Simulation summary

| Compound | Functional | Ideal work of separation [J m-2] | d_min (film–substrate) [Å] | ΔΦ (TaB2 relative to TiTe2) [eV] |
|---|---|---|---|---|
| tantalum diboride (0001) grown on titanium ditelluride (0001) | r²SCAN+rVV10 | 1.79 | 2.75 | -0.117 |